First-principles data

| formula | symmetry | theory | remark | result |
|---|---|---|---|---|
| HfCu4Al8 | I4/mmm | DFT (r2SCAN) | metallic, and in good metals electrons carry most of the heat | ratio of bulk to shear moduli (K/G) 1.86; compressional wave velocity 6.13 km/s; shear wave velocity 3.43 km/s; mean sound speed 3.82 km/s; Debye characteristic temperature 467 K; minimum lattice thermal conductivity 1.2 W/mK |
| junction between Ba0.5Pb0.5HfO3 and Ba0.5Pb0.5SnO3, pseudomorphic on Ba0.5Pb0.5SnO3(001) | - | a dielectric-dependent hybrid with spin–orbit coupling | this method failed a lab check: barrier for electrons | conduction band offset (Ba0.5Pb0.5SnO3 relative to Ba0.5Pb0.5HfO3) -1.919 eV |
| AgPdCrO4 | P4122 | r²SCAN+U | - | calculated Eg (direct) 1.04 eV |
| Ca4Au5Zn2 | P2/m | DFT (r2SCAN) | - | calcium 3d density of states at the Fermi energy per eV per calcium atom 0.35; gold 5d density of states at the Fermi energy per eV per gold atom 0.038; zinc 3d density of states at the Fermi energy per eV per zinc atom 0.005 |